First-principles data

Calculations on PbGeTeO6 (#149) with AM05 yield a unit cell volume of 125.2 Å³, a number of formula units Z of 1 and a volume per atom of 13.92 Å³.

With EAM (force field), we obtain for Zr2PdAu3Al2 (P3m1) a unit cell volume (Z = 1) of 158.2 Å³.

With DFT (LDA), we obtain for CuPd2Sn (#225) a unit cell volume (16 atoms) of 235.9 Å³.

Calculations on Zn3CdO4 (#156) with DFT-PBE yield a unit cell volume of 107.8 Å³ and a number of atoms in the cell of 8.

Calculations on VNbTa2O10 (#6) with DFT-PBEsol yield a unit cell volume of 184.6 Å³ and a number of atoms in the cell of 14.

With DFT-r2SCAN, we obtain for Ga2Mn6LiGe4 (#38) a unit cell volume of 391.8 Å³ and a number of atoms in the cell of 26.

With vdW-DF3-opt2, we obtain for hafnium disulphide (#186) a unit cell volume (6 atoms) of 132.8 Å³.

Calculations on MnLiGeF7 (#143) with r²SCAN+rVV10 yield a unit cell volume (Z = 3) of 332.7 Å³.

Calculations on NiCoScHf (#38) with DFT-HSE06 yield a unit cell volume (Z = 2) of 126.1 Å³.

Calculations on Sn2Ga3CoSc3 (#189) with DFT-r2SCAN yield a unit cell volume (Z = 1) of 170.5 Å³.

With DFT (LDA), we obtain for indium(III) antimonide a unit cell volume (Z = 4) of 267.7 Å³ and a volume per atom of 33.47 Å³.

With r²SCAN+U, we obtain for AlCoCa2O5 (#14) a unit cell volume (Z = 4) of 423.0 Å³.

With DFT-r2SCAN, we obtain for Bi3PtGe2O11 (Pnnn) a unit cell volume (68 atoms) of 792.2 Å³.

Calculations on Mo3V (#71) with DFT (LDA) yield a unit cell volume of 115.7 Å³ and a number of atoms in the cell of 8.

With DFT-r2SCAN, we obtain for ReW (#131) a unit cell volume of 123.6 Å³ and a number of formula units Z of 4.

Calculations on cubic spinel copper(II) chromite with MACE-MPA-0 (machine-learned potential) yield a unit cell volume of 596.2 Å³, a number of atoms in the cell of 56 and a volume per atom of 10.65 Å³.

Calculations on Nb4ZrB6 (Cmmm) with PET-OMat-S (machine-learned potential) yield a unit cell volume (22 atoms) of 246.8 Å³ and a volume per atom of 11.22 Å³.

Calculations on Pd6AgGa2 (Fmmm) with MACE-MPA-0 (machine-learned potential) yield a unit cell volume of 556.1 Å³ and a number of atoms in the cell of 36.

Calculations on ZrHf3S8 (#6) with HSE06+D3(BJ) yield a unit cell volume of 258.2 Å³ and a number of formula units Z of 1.

Calculations on Ga2Rh4Mg5 (#2) with DFT-r2SCAN yield a unit cell volume of 177.0 Å³ and a number of atoms in the cell of 11.

With revPBE, we obtain for lead metasilicate (#155) a unit cell volume (hexagonal axes, 30 atoms) of 372.2 Å³ and a volume per atom of 12.41 Å³.

With DFT-PBEsol, we obtain for Sc2PBi (#194) a unit cell volume (Z = 2) of 173.1 Å³ and a volume per atom of 21.64 Å³.

With AM05, we obtain for SnGa4S7 (#7) a unit cell volume (Z = 2) of 562.6 Å³.

Calculations on Cs2KIrF6 (Fm-3m) with DFT-r2SCAN yield a unit cell volume of 753.6 Å³ and a number of formula units Z of 4.

With HSE06+D3, we obtain for aragonite-type strontium carbonate a unit cell volume (Z = 4) of 253.4 Å³.

With BLYP, we obtain for SmK3As2S8 (#15) a unit cell volume of 1797 Å³ and a number of formula units Z of 4.

Calculations on ZnAgCu (I4mm) with SOGGA11 (remark: doubtful: it relaxed to a cell whose proportions differ from the given one's by over 8%) yield a unit cell volume (Z = 2) of 92.40 Å³.

With PET-OMat-S (machine-learned potential), we obtain for Pd2UGe2 (#139) (remark: not the ground state) a unit cell volume of 183.6 Å³ and a number of formula units Z of 2.

With r²SCAN+rVV10, we obtain for AuLaAsH (#156) a unit cell volume (4 atoms) of 74.33 Å³.

With PET-OMat-S (machine-learned potential), we obtain for cesium (#225) a unit cell volume (4 atoms) of 465.5 Å³.

With DFT-r2SCAN, we obtain for Fe2Rh3Al5 (P4/mmm) a unit cell volume (10 atoms) of 128.9 Å³.

With DFT-r2SCAN, we obtain for palladium silicide (#225) a unit cell volume (12 atoms) of 184.4 Å³.